Computed values

Crystal	Space group	Method	Remark	Result
Cd4ZnS5	I-4	Stillinger-Weber (force field)	-	conventional cell volume 475.5 Å³; number of formula units Z 2
B8 P5 Sb3	Pm, no. 6	PET-OMAD-S (machine-learned potential)	-	cell volume 218.7 Å³; number of atoms in the cell 16
RbBaCl3 (rubidium barium chloride)	Pnma, no. 62	DFT-PBE	-	unit cell volume 693.8 Å³; number of atoms in the cell 20
Ba4As (barium arsenide)	Pm-3m, no. 221	SevenNet-0 (machine-learned potential)	-	conventional cell volume (5 atoms) 280.6 Å³; volume per atom 56.11 Å³
ErCo2Si2	I4/mmm	DFT (r2SCAN)	-	unit cell volume (10 atoms) 141.5 Å³
ReCoB (rhenium cobalt boride)	Pnma, no. 62	DFT-PBEsol	-	unit cell volume 116.8 Å³; number of atoms in the cell 12
Cs2CdCl4	P21/m	DFT-PBE	-	conventional cell volume 565.3 Å³; number of formula units Z 2; volume per atom 40.38 Å³
intermetallic MgRuPtAl	F-43m, no. 216	rVV10	-	unit cell volume (16 atoms) 234.8 Å³
MgAs2 (magnesium arsenide)	I4_122, no. 98	DFT (r2SCAN)	-	cell volume V 289.6 Å³; number of atoms in the cell 12
SrGa4O7 (strontium gallium oxide)	C2/c, no. 15	DFT (r2SCAN)	-	cell volume V (Z = 4) 683.0 Å³
ZnMoTeO6	P21212	r2SCAN+rVV10	-	unit cell volume 231.8 Å³; number of formula units Z 2
ordered Cd0.25Zn0.75Se0.75Te0.25	R3m, no. 160	PET-OMAD-S (machine-learned potential)	-	volume of the unit cell (hexagonal axes, 24 atoms) 603.1 Å³
LiPtAs (lithium platinum arsenide)	P4/nmm, no. 129	DFT (r2SCAN)	-	cell volume V (Z = 2) 98.82 Å³
Al2 Ge1 N4 Zn1	Pc, no. 7	DFT (r2SCAN)	-	conventional cell volume (Z = 2) 173.8 Å³
Co2NiSi6 (cobalt nickel silicide)	P-3m1, no. 164	DFT (LDA)	-	conventional cell volume 111.6 Å³; number of formula units Z 1
Cs2YbCdF6 (cesium ytterbium cadmium fluoride)	Fm-3m, no. 225	DFT (r2SCAN)	-	cell volume V (40 atoms) 751.2 Å³
Ba6 S1 Se4	C2/m, no. 12	DFT (r2SCAN)	-	volume of the unit cell (22 atoms) 862.7 Å³
MoAs2 (molybdenum arsenide)	C2/m, no. 12	DFT (r2SCAN)	-	conventional cell volume 203.5 Å³; number of formula units Z 4
W8Al	Immm	DFT-PBEsol	doubtful: it relaxed to a cell whose proportions differ from the given one's by over 8%	unit-cell volume (Z = 2) 280.3 Å³; volume per atom 15.57 Å³
alpha-HfNBr	-	HSE06+D3(BJ)	-	volume of the conventional unit cell (6 atoms) 122.6 Å³
Y2RuPdZn	Imm2	DFT-PBEsol	-	unit cell volume (Z = 2) 196.3 Å³
intermetallic Fe3Au	Pm-3m, no. 221	MACE-MPA-0 (machine-learned potential)	-	unit cell volume 54.08 Å³; number of atoms in the cell 4
MnFePdNi	P3m1	DFT (r2SCAN)	doubtful	unit-cell volume 52.45 Å³; number of formula units Z 1
intermetallic SrAg4Au2	Cmmm, no. 65	DFT (r2SCAN)	-	unit cell volume 294.7 Å³; number of atoms in the cell 14